1. B$_3$Al$_2$N$_3$P$_2$ in R3m: DFT (PBEsol) unit cell volume (hexagonal axes) 304.4 Å³, number of atoms in the cell 30
2. Mn$_4$Ir$_2$AlB$_2$ in Cmmm: DFT (r2SCAN) cell volume (18 atoms) 208.1 Å³
3. ZnBeTe$_2$ in P-4m2: r2SCAN+rVV10 cell volume V 101.2 Å³, number of formula units Z 1, volume per atom 25.30 Å³
4. CaCd$_2$Sb$_2$ in P-3m1: r2SCAN+rVV10 unit-cell volume (Z = 1) 142.1 Å³, volume per atom 28.41 Å³